First-principles data

When CuAgSe (P6₃/mmc, hexagonal) is calculated with DFT (PBEsol), the density of states within about 0.2 eV of the Fermi level is 0.042 states/eV per atom, the elastic constant C11 is 123.3 GPa, the elastic constant C12 is 138.4 GPa, the elastic constant C13 is 65.42 GPa, the elastic constant C33 is 62.81 GPa and the elastic constant C44 is -2.69 GPa.

When Au₆Ag₂Si (P6̄2m, hexagonal) is calculated with DFT (r2SCAN), the volume is 17 Å³ per atom.

We ran DFT (r2SCAN) on ScRhIn4Ga (P4/mmm) and found that its absorption of a small sphere in water (400 to 700 nm) is 14 μm²/μm³ and its absorption of a small sphere in water (700 to 1350 nm) is 4.4 μm²/μm³.

We ran DFT (LDA) on Mn4SSe2Te (Pmm2) (at 2 GPa) and found that its net moment is 2.5 μB per atom.

When InCuIrZr (F4̄3m, cubic) is calculated with DFT (PBEsol), the density of states within about 0.2 eV of the Fermi level is 0.699 states/eV per atom, the mean Fermi velocity is 3.728 10⁵ m/s, the shear modulus (Hill average) is 41.33 GPa, the Young's modulus (Hill average) is 114.7 GPa, the elastic constant C11 is 192.8 GPa and the elastic constant C12 is 158.4 GPa.

When CrAsO₄ (Cmcm, orthorhombic) is calculated with r2SCAN+U, the elastic constant (C44) is 105 GPa, the elastic constant (C55) is 74.0 GPa and the elastic constant (C66) is 58.3 GPa.

When ScRb₄SbCl₁₂ (P4/mmm, tetragonal) is calculated with r2SCAN+rVV10 shifted to the HSE06 gap, the computed onset above band gap is 0.27 eV, the onset of direct absorption at 10 per μm is 2.86 eV, the direct absorption at 589 nm is 0.00 per μm and the efficiency of an ideal solar cell 0.5 μm thick by direct absorption is 10.9 %.

We ran r2SCAN+rVV10 on HgCuKS₂ (P2/c, monoclinic) and found that its mean Bader charge (K) is 0.83 e, its mean Bader charge (Cu) is 0.38 e, its mean Bader charge (Hg) is 0.49 e and its mean Bader charge (S) is -0.85 e.

We ran DFT (PBEsol) on SnTiO₄ (Cmmm, orthorhombic) and found that its lowest optical phonon at the zone centre (negative if imaginary) is -105.4 cm⁻¹.

When interstitial H in AlZn₂AgSe₄ (I4̄2m, tetragonal) is calculated with r2SCAN with HSE06 band edges, the transition level above valence band (+1/-1) is 1.52 eV and the transition level below conduction band (+1/-1) is 0.69 eV.

When Al₃NiCa (I4mm, tetragonal) is calculated with DFT (r2SCAN), the energy of formation is -0.4 eV per atom.

We ran r2SCAN+U on Cr₂GaFrO₈ (P3̄, trigonal) and found that its field gradient Vzz (Fr) is 6.12 ×10²¹ V/m², its field gradient's asymmetry (Fr) is 0.00, its field gradient Vzz (Ga) is -0.116 ×10²¹ V/m², its field gradient's asymmetry (Ga) is 0.00, its quadrupole coupling size (Ga) is 0.478 MHz and its highest NQR line (Ga) is 0.239 MHz.